DFT results

| formula | space group | method | remark | result | measured |
|---|---|---|---|---|---|
| AgSbF<sub>6</sub> | Fm-3m | DFT-r2SCAN | - | formation energy relative to the convex hull 19 meV per atom; E<sub>coh</sub> 3.54 eV/atom; calculated density 3.54 g/cm^3; formation energy with SOC -2.199 eV/atom | AgSbF6 (KSbF6 type, cubic, Ia-3): density = 4.75 g/cm³ (pycnometry) |
| Na3Pb2TaSe6 | C2/m | r²SCAN+rVV10 | - | formation energy relative to the convex hull 8 meV per atom; E<sub>coh</sub> 3.84 eV/atom; calculated density 6.23 g/cm^3; formation energy with SOC -0.953 eV/atom | - |
| In<sub>2</sub>Cu<sub>2</sub>SeS<sub>3</sub> | C2 | DFT-r2SCAN | - | formation energy relative to the convex hull 3 meV per atom; E<sub>coh</sub> 3.61 eV/atom; calculated density 5.02 g/cm^3 | - |
| HfMnBr<sub>6</sub> | P-31c | r²SCAN+U+rVV10 | - | formation energy relative to the convex hull 0.0 meV per atom; calculated density 4.97 g/cm^3; formation energy with SOC -1.462 eV/atom | - |
| CsMo<sub>2</sub>O<sub>11</sub>P<sub>2</sub> | P2<sub>1</sub>/c | r²SCAN+U | - | formation energy relative to the convex hull 0.0 meV per atom; calculated density 3.73 g/cm^3 | - |
| K<sub>2</sub>B<sub>10</sub>O<sub>14</sub>(OH)<sub>4</sub>·H<sub>2</sub>O | P-1 | DFT-r2SCAN | - | formation energy relative to the convex hull 0.0 meV per atom; E<sub>coh</sub> 5.79 eV/atom; calculated density 2.13 g/cm^3 | - |
| MoPO4F | C2/m | r²SCAN+U | - | formation energy relative to the convex hull 26 meV per atom; calculated density 3.80 g/cm^3 | - |
| TmNd<sub>2</sub>Na<sub>3</sub>Te<sub>6</sub> | C2/m | r²SCAN+rVV10 | 4f levels left out | formation energy relative to the convex hull 4 meV per atom; calculated density 5.59 g/cm^3; formation energy with SOC -1.550 eV/atom | - |
| C<sub>10</sub>H<sub>6</sub>OS<sub>2</sub> | P2<sub>1</sub>2<sub>1</sub>2<sub>1</sub> | r²SCAN+rVV10 | - | formation energy relative to the convex hull 268 meV per atom; E<sub>coh</sub> 5.24 eV/atom; calculated density 1.56 g/cm^3 | - |
| C<sub>10</sub>H<sub>7</sub>Br<sub>5</sub>O<sub>2</sub> | Cc | r²SCAN+rVV10 | - | formation energy relative to the convex hull 237 meV per atom; E<sub>coh</sub> 4.57 eV/atom; calculated density 2.80 g/cm^3 | - |
| Ni<sub>2</sub>YSbO<sub>6</sub> | R3 | r²SCAN+U | - | formation energy relative to the convex hull 39 meV per atom; calculated density 6.11 g/cm^3; formation energy with SOC -2.087 eV/atom | - |
| ZnNaKP<sub>2</sub>O<sub>7</sub> | P2<sub>1</sub>/c | DFT-r2SCAN | - | formation energy relative to the convex hull 0.0 meV per atom; E<sub>coh</sub> 4.87 eV/atom; calculated density 2.96 g/cm^3 | - |
| OsCsF<sub>6</sub> | R-3m | DFT-r2SCAN | - | formation energy relative to the convex hull 0.0 meV per atom; E<sub>coh</sub> 4.19 eV/atom; calculated density 4.88 g/cm^3; formation energy with SOC -2.428 eV/atom | - |
| DyNd<sub>2</sub>Rb<sub>3</sub>Se<sub>6</sub> | C2/m | r²SCAN+rVV10 | 4f levels left out | formation energy relative to the convex hull 3 meV per atom; calculated density 5.20 g/cm^3 | - |
| C<sub>16</sub>H<sub>8</sub>Br<sub>2</sub>O<sub>4</sub> | C2/c | r²SCAN+rVV10 | - | formation energy relative to the convex hull 394 meV per atom; E<sub>coh</sub> 5.27 eV/atom; calculated density 2.07 g/cm^3 | - |
| TlCeMgCl6 | P-31c | r²SCAN+U | - | formation energy relative to the convex hull 47 meV per atom; calculated density 3.40 g/cm^3 | - |
| C<sub>12</sub>H<sub>14</sub>ClN<sub>5</sub>O<sub>4</sub> | P-1 | r²SCAN+rVV10 | - | formation energy relative to the convex hull 235 meV per atom; E<sub>coh</sub> 4.79 eV/atom; calculated density 1.66 g/cm^3 | - |
| CoSbF<sub>5</sub> | C2/c | r²SCAN+U | - | formation energy relative to the convex hull 68 meV per atom; calculated density 4.89 g/cm^3; formation energy with SOC -2.365 eV/atom | - |
| Ag<sub>4</sub>Y<sub>3</sub>AsS<sub>8</sub> | R-3m | DFT-r2SCAN | - | formation energy relative to the convex hull 72 meV per atom; E<sub>coh</sub> 4.29 eV/atom; calculated density 5.12 g/cm^3 | - |
| Al<sub>2</sub>AsP | I-42d | DFT-r2SCAN | - | formation energy relative to the convex hull 3 meV per atom; E<sub>coh</sub> 4.04 eV/atom; calculated density 3.06 g/cm^3 | - |
| PaCoPb<sub>2</sub>S<sub>5</sub> | Cmc2<sub>1</sub> | DFT-r2SCAN | - | formation energy relative to the convex hull 10 meV per atom; E<sub>coh</sub> 4.55 eV/atom; calculated density 6.70 g/cm^3; formation energy with SOC -0.996 eV/atom | - |
| Al<sub>2</sub>Cs<sub>2</sub>O<sub>3</sub>F<sub>2</sub> | C2/m | DFT-r2SCAN | - | formation energy relative to the convex hull 0.0 meV per atom; E<sub>coh</sub> 5.22 eV/atom; calculated density 4.04 g/cm^3 | - |
| RuCoSr<sub>3</sub>O<sub>6</sub> | C2/c | r²SCAN+U | - | formation energy relative to the convex hull 0.0 meV per atom; calculated density 5.78 g/cm^3 | - |
| VRb<sub>3</sub>Cs<sub>3</sub>I<sub>8</sub> | R-3m | r²SCAN+U+rVV10 | - | formation energy relative to the convex hull 67 meV per atom; calculated density 3.61 g/cm^3; formation energy with SOC -1.487 eV/atom | - |
| Ag2HgI3Br | Cm | r²SCAN+rVV10 | - | formation energy relative to the convex hull 23 meV per atom; E<sub>coh</sub> 2.17 eV/atom; calculated density 5.93 g/cm^3; formation energy with SOC -0.313 eV/atom | - |
| Hf<sub>3</sub>YF<sub>15</sub> | P-1 | DFT-r2SCAN | - | formation energy relative to the convex hull 0.0 meV per atom; E<sub>coh</sub> 6.08 eV/atom; calculated density 6.10 g/cm^3; formation energy with SOC -4.160 eV/atom | - |
| szmikite (MnSO<sub>4</sub>·H<sub>2</sub>O) | - | r²SCAN+U | - | formation energy relative to the convex hull 0.0 meV per atom; calculated density 2.91 g/cm^3 | density = 2.95 g/cm³ (monoclinic, 298 K) |
| LaUTiO6 | P-31c | r²SCAN+U | - | formation energy relative to the convex hull 59 meV per atom; calculated density 6.55 g/cm^3 | - |
| C<sub>14</sub>H<sub>16</sub>N<sub>2</sub>O<sub>2</sub>S | P-1 | r²SCAN+rVV10 | - | formation energy relative to the convex hull 163 meV per atom; E<sub>coh</sub> 4.85 eV/atom; calculated density 1.47 g/cm^3 | - |
| Ti<sub>2</sub>GeO<sub>6</sub> | Ibam | DFT-r2SCAN | - | formation energy relative to the convex hull 119 meV per atom; E<sub>coh</sub> 6.07 eV/atom; calculated density 2.83 g/cm^3 | - |
| C<sub>10</sub>H<sub>14</sub>O<sub>5</sub> | Cc | r²SCAN+rVV10 | - | formation energy relative to the convex hull 179 meV per atom; E<sub>coh</sub> 4.70 eV/atom; calculated density 1.51 g/cm^3 | - |
| ZrSrK<sub>2</sub>Se<sub>4</sub> | P2/m | r²SCAN+rVV10 | - | formation energy relative to the convex hull 27 meV per atom; E<sub>coh</sub> 4.34 eV/atom; calculated density 4.11 g/cm^3 | - |